Simulation summary

r²SCAN gives Y2Fe3Ir (space group P63/mmc) an unscreened free-carrier plasma energy ħω_p of 2.42 eV, a smallest principal Drude plasma energy ħω_p of 2.07 eV, a lowest volume plasmon energy Ep of 15.01 eV, a plasmonic FOM (−Re ε/Im ε) at 633 nm of 0.18, a total solar absorptance of an opaque surface of 42 % and a T_vis of a 10 nm film of 26 %.

rVV10 gives Zn2SCl2 (space group P-3m1) (remark: doubtful: two programs disagree under rVV10) a Poisson's ratio (Hill) of 0.298.

r²SCAN predicts that SrCa2RhO6 (space group P21/c) has a NN Rh–O separation of 1.90 angstrom, a NN Ca–O separation of 2.31 angstrom and a NN Sr–O separation of 2.36 angstrom.

r2SCAN with HSE06's shift gives amorphous GaInWOx (Ga:In:W = 79:11:10) (remark: a learned potential made the glass) a computed Eg (Tauc) of 3.78 eV and a n(633 nm) of 1.941.

r²SCAN gives v_{B} (q = 0) in beta-MnB (B-rich chemical potentials) an E_form of 2.29 eV.

HSE predicts that PdSnS (space group P213) has an E_form of -0.56 eV atom⁻¹.

r²SCAN gives Ti3AlC4 (space group Pm-3m) an average Ti vibrational frequency ωav of 288 1/cm, an average Al vibrational frequency ωav of 278 1/cm and an average C vibrational frequency ωav of 560 1/cm.

r²SCAN predicts that the KGe2N3(110) surface (space group Cmc21) has a γ_surf of 0.91 J m⁻².

r²SCAN predicts that GdY2PdPt2In3 (space group Amm2) has a Fermi-level density of states g(EF) in the presence of SOC of 0.59 per eV per atom.

r²SCAN predicts that Péligot's salt (KCrO3Cl) has a computed direct band gap of 3.13 eV.

r2SCAN+rVV10 gives C6H6N2O5 (space group P-1) an E(VB) − E(VB−1) of 0.00 eV.

LC-ωPBE gives LaCuOSe (space group P4/nmm) (r2SCAN-optimized structure) a computed bandgap energy of 7.33 eV. Experiment gives it a band gap of 2.82 eV (tetragonal, direct).

r2SCAN and r2SCAN+rVV10 predicts that PdGeSeS2 (space group C2/m) has a high-frequency dielectric constant ε∞ of 7.63, an ε_ionic of 1.05, an index of refraction (n) of 2.76, a n_max − n_min of 0.714, a reflectance R (hν < Eg) of 0.219 and an αel of 18.4 Å³ per formula unit.

r²SCAN predicts that the 119Sn Mössbauer parameters of La2Pd9Sn4 (space group P-3m1) has a ⟨δ⟩ relative to CaSnO3 or SnO2 of 1.67 mm/s.

r2SCAN+U gives Rb2KCeCl6 (space group P21/c) a distance to the convex hull of 19 meV per atom and a mass per unit volume of 2.72 g/cm^3.

r²SCAN predicts that V2Pd9In (space group P4/mmm) has an E_form of -0.36 eV atom⁻¹.